DFT results

We ran PET-MAD-S 1.6 (machine-learned potential) on ordered Ba0.5Sr0.5In [No. 123] and found that its volume of the unit cell (4 atoms) is 143.7 Å³.
We ran r2SCAN on NaMgAs [No. 129] and found that its volume of the unit cell is 137.3 Å³ and its number of formula units Z is 2.
When TiNbPb2As2 [No. 99] is calculated with HSE06, the volume of the unit cell is 126.0 Å³ and the number of formula units Z is 1.
We ran SevenNet-l3i5 (machine-learned potential) on Tl4Cr2F2I3Cl3 [No. 5] and found that its volume of the unit cell (28 atoms) is 847.3 Å³.
We ran PBEsol on SrTiO3 [R3m] and found that its volume of the unit cell (hexagonal axes, 15 atoms) is 177.7 Å³ and its volume per atom is 11.85 Å³.
We ran r2SCAN on LaAuAl3 [I4mm] and found that its volume of the unit cell is 208.4 Å³ and its number of formula units Z is 2.
We ran PET-OMat-S (machine-learned potential) on MnZnCu2Te4 [No. 111] (remark: not the ground state) and found that its volume of the unit cell (Z = 1) is 215.6 Å³ and its volume per atom is 26.95 Å³.
When Cr2MoMnO8 [No. 8] is calculated with PBEsol, the volume of the unit cell is 270.9 Å³ and the number of formula units Z is 2.
When ZnPt(CN)4 [No. 119] is calculated with r2SCAN, the volume of the unit cell (20 atoms) is 363.0 Å³ and the volume per atom is 18.15 Å³.
When RuPt3GeSi3 [No. 6] is calculated with PET-OMat-S (machine-learned potential), the volume of the unit cell (Z = 1) is 122.3 Å³.
We ran r2SCAN on Cd2Pb2PAs3 [No. 5] and found that its volume of the unit cell is 467.9 Å³, its number of formula units Z is 2 and its volume per atom is 29.24 Å³.
When NdCuAl3 [No. 107] is calculated with PBEsol, the volume of the unit cell is 185.5 Å³, the number of formula units Z is 2 and the volume per atom is 18.55 Å³.
When 4H-Ag is calculated with HSE06, the volume of the unit cell (4 atoms) is 71.02 Å³.
We ran HSE06 on Rb2CuAgHfTe4 [No. 21] and found that its volume of the unit cell (18 atoms) is 617.3 Å³.
We ran PET-MAD-S 1.6 (machine-learned potential) on RbCsSc2S4 [No. 187] and found that its volume of the unit cell is 200.9 Å³ and its number of formula units Z is 1.
When WPd3 [No. 194] is calculated with MACE-MPA-0 (machine-learned potential), the volume of the unit cell is 122.1 Å³, the number of formula units Z is 2 and the volume per atom is 15.26 Å³.
When Ti3Zn2Ga [No. 65] is calculated with r2SCAN, the volume of the unit cell is 183.2 Å³ and the number of atoms in the cell is 12.
We ran r2SCAN on Ti6W5Rh [No. 71] and found that its volume of the unit cell (24 atoms) is 376.6 Å³ and its volume per atom is 15.69 Å³.
We ran r2SCAN on TbCuOS [P4/nmm] and found that its volume of the unit cell (8 atoms) is 121.6 Å³.
When ThIrAu [No. 139] is calculated with r2SCAN, the volume of the unit cell (Z = 4) is 256.2 Å³.
We ran PET-OMat-S (machine-learned potential) on AlB2 [P6/mmm] and found that its volume of the unit cell (3 atoms) is 25.68 Å³.
When Al2NP [No. 156] is calculated with PBEsol, the volume of the unit cell (Z = 1) is 59.77 Å³.
When Sr4Rh3O10 [No. 139] is calculated with r2SCAN, the volume of the unit cell (Z = 2) is 435.2 Å³.
We ran PBEsol on Sc7Co2S2 [No. 44] and found that its volume of the unit cell (Z = 2) is 390.7 Å³.
When LaAs5 [No. 11] is calculated with r2SCAN, the volume of the unit cell (24 atoms) is 600.0 Å³.
We ran PET-MAD-S 1.6 (machine-learned potential) on ZrCd3 [No. 221] and found that its volume of the unit cell (4 atoms) is 84.22 Å³.
We ran r2SCAN on NiAs-type IrSn [No. 194] and found that its volume of the unit cell (Z = 2) is 77.93 Å³.
We ran r2SCAN on MoZn12 [No. 204] and found that its volume of the unit cell is 393.7 Å³, its number of atoms in the cell is 26 and its volume per atom is 15.14 Å³.
We ran HSE06 on In6BAs7 [No. 160] and found that its volume of the unit cell (hexagonal axes) is 1111 Å³, its number of formula units Z is 3 and its volume per atom is 26.46 Å³.
We ran PBEsol on Ni2Fe2N [P4/mmm] and found that its volume of the unit cell (Z = 1) is 50.74 Å³ and its volume per atom is 10.15 Å³.
We ran PBE+D3(BJ) on MgLa4HgSe8 [I-4] and found that its volume of the unit cell (28 atoms) is 718.5 Å³ and its volume per atom is 25.66 Å³.
When SrTe2 [No. 140] is calculated with r2SCAN+rVV10, the volume of the unit cell is 413.5 Å³, the number of formula units Z is 4 and the volume per atom is 34.46 Å³.